First-principles data

CaPtGe [Imm2] by r²SCAN => resistivity times mean free path along worst axis 66.8 ×10⁻¹⁶ Ω m²